{"formula": "Ge1 Pt8", "sg": "I4/mmm", "xc": "DFT-PBEsol", "volume of the conventional unit cell (18 atoms) [Å³]": 269.7}
{"formula": "wurtzite gallium monoarsenide", "xc": "GFN1-xTB (tight binding)", "volume of the conventional unit cell [Å³]": 96.31, "number of formula units Z": 2}
{"formula": "Al3 Na1 Te5", "sg": "P1", "xc": "HSEsol", "volume of the conventional unit cell [Å³]": 289.6, "number of atoms in the cell": 9}
{"formula": "Cs2 Ge1 Sc6 Te8", "sg": "P-31m", "xc": "r2SCAN+rVV10", "volume of the conventional unit cell (Z = 1) [Å³]": 557.9}
{"formula": "Mo2 S3 Se3 Ta1", "sg": "Cm", "xc": "r2SCAN+D3(BJ)", "volume of the conventional unit cell [Å³]": 352.2, "number of formula units Z": 2}
{"formula": "D022 NbGa3", "xc": "PET-OMat-S (machine-learned potential)", "volume of the conventional unit cell (Z = 2) [Å³]": 129.0, "volume per atom [Å³]": 16.12}
{"formula": "Mn2 Pd1 Pt1", "sg": "Pmmm", "xc": "DFT-PBE", "volume of the conventional unit cell [Å³]": 58.82, "number of atoms in the cell": 4, "volume per atom [Å³]": 14.70}
{"formula": "Li2 Nb1 O6 Ta1", "sg": "R-3", "xc": "DFT (LDA)", "volume of the conventional unit cell (hexagonal axes, 30 atoms) [Å³]": 307.4}
{"formula": "ErNiO3", "sg": "P21/c", "xc": "r2SCAN+U", "volume of the conventional unit cell [Å³]": 207.4, "number of formula units Z": 4}
{"formula": "stannite-type CuZn2GaSe4", "xc": "DFT-PBE", "volume of the conventional unit cell [Å³]": 370.5, "number of formula units Z": 2, "volume per atom [Å³]": 23.16}
{"formula": "In2AsSb", "sg": "P-4m2", "xc": "DFT-PBE", "volume of the conventional unit cell [Å³]": 131.9, "number of formula units Z": 1}
{"formula": "Cs1 O6 Ti2 Y1", "sg": "P4/mmm", "xc": "MACE-MPA-0 (machine-learned potential)", "volume of the conventional unit cell [Å³]": 124.5, "number of atoms in the cell": 10}